Computed values

When Ga2Pt3Ba (space group P6/mmm) is calculated with PET-OMat-S (machine-learned potential), the lowest q = 0 optical phonon frequency ν_opt (minus sign if imaginary) is 52.95 cm-1.
When ScHoS3 (space group Pnma) is calculated with r2SCAN, the conduction-band Fröhlich electron–phonon coupling constant is 1.78, the stabilisation energy of the electron polaron is 74 meV, the conduction-band polaron mass is 1.7 m_e, the hole–LO-phonon Fröhlich coupling αh is 1.37, the polaron binding energy Ep (holes) is 57 meV and the polaronic hole mass is 0.79 m_e.
We ran r2SCAN on LaCa2Ba (space group P4/mmm) and found that its magnetic moment per atom is 0.0 μB/atom.
We ran r2SCAN+rVV10 on tetragonal Ni2B(101) grown on orthorhombic MoP2(010) and found that its work of separation (WoS) is 2.91 J/m2, its shortest nearest-neighbor distance across the interface is 2.06 Å and its contact potential Vc is 0.0772 eV.
We ran r2SCAN on In2Y6BO (space group Fm-3m) and found that its mean Bader effective charge QB of Y is 1.48 e, its mean Bader effective charge QB of In is -2.36 e, its mean Bader effective charge QB of B is -2.59 e and its mean Bader effective charge QB of O is -1.59 e.
When Sc4AsTeSeS (space group P2/m) is calculated with PBEsol, the calculated band gap Eg is 0.0 eV.
We ran HSE06+BSE on fluorite calcium fluoride and found that its binding energy of the lowest zero-momentum exciton is 1.411 eV, its spectral position of the lowest-energy bright exciton is 8.289 eV and its n at 589 nm including e–h interaction is 1.577. Experimentally, CaF2 (Fm-3m) has an exciton binding energy of 1 eV (single crystal, from exciton peak to conduction band bottom, spectra accuracy about 0.6 eV, X-ray emission/quantum yield spectra) and a refractive index of 1.4339 (fluorite, at 589 nm).
We ran r2SCAN on Pt2YCa2 (space group P4/mbm) and found that its Ca-site Vzz is 2.18 ×10²¹ V/m², its ηQ(Ca) is 0.89, its absolute value of the nuclear quadrupole coupling constant of calcium is 2.15 MHz, its position of the highest-frequency peak in the calcium NQR spectrum is 0.421 MHz, its Y-site Vzz is 8.19 ×10²¹ V/m² and its ηQ(Y) is 0.00.
When Al5Co4Mn (space group P4/mmm) is calculated with r2SCAN (remark: doubtful), the DOS near EF (about ±0.2 eV) is 0.336 states/eV per atom, the spin polarisation near the Fermi level is -14.11 % and the largest atomic spin magnetic moment is 2.422 Bohr magnetons.
We ran r2SCAN+rVV10 on ZnSrAsBr (space group R-3m) and found that its n-type DOS effective mass is 0.46 m_e, its effective density of states in the conduction band at 300 K is 7.8e+18 per cm³, its energy separation to the next conduction band is 1.01 eV, its effective hole mass is 0.81 m_e, its density of states effective mass of holes is 2.1 m_e and its 300 K effective density of valence-band states NV is 7.4e+19 per cm³.
When a (1 1 1) slab of BiCa2O4 (space group Pbam) is calculated with r2SCAN, the surface energy γ is 0.7 J/m2.
When MnCe2BaS5 (space group I4/mcm) is calculated with r2SCAN, the in-plane (ab) electron effective mass is 0.90 m_e and the electron effective mass me* along the c direction is 1.9 m_e.
When ZrTa2Si2 (space group P4/mbm) is calculated with HSE06, the DOS near EF (about ±0.2 eV) is 0.170 states/eV per atom, the Hill-averaged shear modulus GH is 132.1 GPa, the Young's modulus E in the Hill approximation is 324.3 GPa, the elastic stiffness c11 is 395.8 GPa, the elastic stiffness c12 is 89.91 GPa and the elastic stiffness c13 is 120.7 GPa.
We ran r2SCAN on Nb4CaO6 (space group P4/mmm) and found that its ε2^inter(3 eV) is 12 and its ε2^inter(5 eV) is 6.9.
We ran HSE06 with spin–orbit coupling on n-type carriers in NaAlF4 (sodium tetrafluoroaluminate) (space group Cmcm) and found that its Seebeck coefficient (1e+18 cm⁻³ doping, 600 K) is -512 μV K⁻¹, its Seebeck coefficient (1e+19 cm⁻³ doping, 600 K) is -316 μV K⁻¹ and its Seebeck coefficient (1e+20 cm⁻³ doping, 600 K) is -137 μV K⁻¹.
We ran r2SCAN on KRuF6 (potassium hexafluororuthenate(V)) (space group R-3m) and found that its Néel temperature is 7.7 K, its molecular-field ordering temperature is 11 K, its Curie–Weiss temperature is -11 K, its bandwidth of the spin-wave dispersion is 1.9 meV and its speed of the fastest magnons is 0.85 km s⁻¹.